Computed values

| compound | space group | case | method | remark | result |
|---|---|---|---|---|---|
| SrPdCuAs2 | P4/nmm | - | DFT (r2SCAN) | - | unscreened Drude plasma frequency ħω_p 4.13 eV; unscreened plasma energy (minimum over polarisation directions) 3.46 eV; lowest-energy plasmon 14.61 eV; plasmonic quality factor −ε_1/ε_2 at 633 nm 0.62; solar absorptance of an opaque sample 39 %; visible transmittance T_vis at a film thickness of 10 nm 55 % |
| CsLi2TcBr8 | P-1 | - | r²SCAN+rVV10 | - | volume per atom 29.4 Å³/atom |
| rhombohedral KNdS2(10-14) grown on tetragonal CdZnTe2(112) [zincblende (110)] | - | - | r²SCAN+rVV10 with HSE06 band edges | 4f levels left out | E_v(film) - E_v(substrate) -1.14 eV; E_c(film) - E_c(substrate) 0.403 eV |
| largely disordered Y3Pd on top of a-ZrO2, with 7 O/nm² at the interface | - | - | r²SCAN with HSE06 band edges | a learned potential made the glass; doubtful | Φ_Bp 4.444 eV |
| Sc32MgSb31 | Im-3m | - | DFT (r2SCAN) | - | volume per atom 23.7 Å³/atom |
| La2MnZnAs2O2 | P-4m2 | - | TM | - | max. atomic spin moment m_s 3.655 μ_B |
| SrCuTeF | P4/nmm | Va_Te | DD-RSH-CAM | further charges may be stable | transition level (0/2+) above E_v 0.92 eV; transition level (0/2+) below E_c 2.32 eV; acceptor level (1-/0) above E_v 2.35 eV; acceptor level (1-/0) below E_c 0.89 eV; double acceptor level (2-/1-) above E_v 2.64 eV; double acceptor level (2-/1-) below E_c 0.60 eV |
| LaNiAgGa2 | P4/nmm | - | DFT (r2SCAN) | - | nearest-neighbour Ni–Ga distance 2.36 Å; nearest-neighbour Ag–Ga distance 2.69 Å; nearest-neighbour La–Ga distance 3.22 Å |
| tetragonal AgInS2(101) grown on tetragonal AgInSe2(101) | - | - | r²SCAN+rVV10 with dielectric-dependent hybrid r²SCAN band edges | not checked against measurements | E_v(film) - E_v(substrate) -0.43 eV; E_c(film) - E_c(substrate) 0.28 eV |
| Au2SeBr3 | P-1 | - | r²SCAN+rVV10 | - | average Bader volume per Au atom 23.0 Å3; average Bader volume per Se atom 22.4 Å3; average Bader volume per Br atom 32.8 Å3 |
| TlMnAlF6 | Imma | - | r²SCAN+U | - | volume per atom 14.6 Å³/atom |
| ScHfZrRh | P4mm | - | DFT (r2SCAN) | - | average QTAIM charge of Sc 1.33 e; average QTAIM charge of Hf 0.81 e; average QTAIM charge of Rh -1.94 e |
| C11H19Cl2NO3RuS2 | P-1 | - | r²SCAN+rVV10 | - | energy above the ground-state hull 217 meV/atom; cohesion energy 4.36 eV atom⁻¹; mass per unit volume 1.82 g/cm³ |
| PtSSe | C2/m | -1.2% biaxial strain in the (100) plane | rVV10 | - | lowest optical phonon frequency at Γ (imaginary shown as negative) 94.49 1/cm |
| Ba2CoO4 | Pnma | (101) facet, outermost layer 2 O, subsurface Ba | r²SCAN+U | - | site-projected magnetic moment of the outermost O atoms 0.41 μ_B; site-projected magnetic moment of the outermost Co atoms 2.93 μ_B |
| CrRhSbO6 | P42nm | - | r²SCAN+U | - | conduction-band effective mass parallel to the ab plane 4.7 mₑ; electron effective mass along the c axis 9.6 mₑ |